Calculated properties

rhombohedral Al₂As₂Ca [R3̄m]; r2SCAN+rVV10; cell volume (hexagonal axes) 345.9 Å³; number of atoms in the cell 15
trigonal Se₄Te₂Zr₃ [P3m1]; HSE06+D3(BJ); cell volume 226.3 Å³; number of formula units Z 1
Heusler TiCo2Mn [Fm-3m]; DFT (PBEsol); cell volume (Z = 4) 191.3 Å³
ilmenite-type manganese metastannate [R3̄]; r2SCAN meta-GGA; cell volume (hexagonal axes, 30 atoms) 362.0 Å³; volume per atom 12.07 Å³